DFT results

| Crystal | Symmetry | System | Functional | Remark | Result | expt. |
|---|---|---|---|---|---|---|
| BaFe2(PO4)2 | P1 | - | r²SCAN+U | - | energy above hull 0.0 meV/atom; density 4.51 g/cm³ | - |
| I41md NbP(001) on Pa-3 PdAs2(100) | - | - | r²SCAN+rVV10 | - | shortest distance across 2.50 Å | - |
| orthorhombic CsRbSmYS4 | Pmma, No. 51 | - | DFT (r2SCAN) | 4f moments left out | net magnetic moment 0.0 μB per atom | - |
| trigonal Ni2PtBi6 | P-31m, No. 162 | - | r²SCAN+rVV10 | - | electrons per atom (filled shells, Ni 3d) 8.9; band centre from the Fermi level (filled shells, Ni 3d) -2.07 eV; electrons per atom (filled shells, Pt 5d) 9.0; band centre from the Fermi level (filled shells, Pt 5d) -3.50 eV; electrons per atom (filled shells, Bi 6s) 1.8; band centre from the Fermi level (filled shells, Bi 6s) -10.98 eV | - |
| cubic Cs2ZrCl6 (caesium zirconium chloride) | Fm-3m, No. 225 | - | r²SCAN+rVV10 | - | energy above hull 0.0 meV/atom; cohesive energy 4.11 eV/atom; density 3.45 g/cm³ | density 3.33 g/cm³ (cubic) |
| tetragonal AgCuCdGeSe4 | I-4, No. 82 | (102) surface | r²SCAN+rVV10 | - | surface energy 0.5 J/m² | - |
| triclinic Sr18Co12O35 | P1, No. 1 | - | r²SCAN+U shifted to the HSE06 gap | - | calculated onset above band gap 0.33 eV; onset of direct absorption at 10 per μm 3.34 eV; direct absorption at 589 nm 0.00 per μm; efficiency of an ideal solar cell 0.5 μm thick by direct absorption 8.3 % | - |
| orthorhombic MgFeAl4 | Pmma, No. 51 | - | DFT (r2SCAN) | - | nearest neighbours (Fe–Al) 2.41 Å; nearest neighbours (Mg–Fe) 2.73 Å | - |
| monoclinic Tl2Se3 (dithallium triselenide) | C2/c, No. 15 | (001) surface, top layer half a plane of Se, then Se and Tl | r²SCAN+rVV10 | - | tensile surface stress averaged over directions 0.2 N/m | - |
| trigonal Pr2TeS2 | P-3m1, No. 164 | - | hybrid DFT (HSE06) | 4f levels left out | calculated least direct gap 2.76 eV; calculated band gap with spin-orbit coupling 2.30 eV; calculated least direct gap with spin-orbit coupling 2.66 eV | - |
| KLuW2O8 | C2/c | - | hybrid DFT (HSE06) | - | calculated least direct gap 5.10 eV; calculated band gap with spin-orbit coupling 5.05 eV; calculated least direct gap with spin-orbit coupling 5.08 eV | - |
| rhombohedral YZnPS | R-3m, No. 166 | - | r²SCAN+rVV10 | - | energy above hull 80 meV/atom; cohesive energy 4.53 eV/atom; density 4.15 g/cm³ | - |